DFT results

| Crystal | Space group | Functional | Result |
|---|---|---|---|
| PtRhTe6 | R-3, No. 148 | r²SCAN+rVV10 | minimum Rh–Te interatomic distance 2.65 Å; minimum Pt–Te interatomic distance 2.69 Å |
| β-SrSi2 | I41/amd, No. 141 | DFT-r2SCAN | shortest Si–Si distance 2.32 Å; minimum Sr–Si interatomic distance 3.20 Å |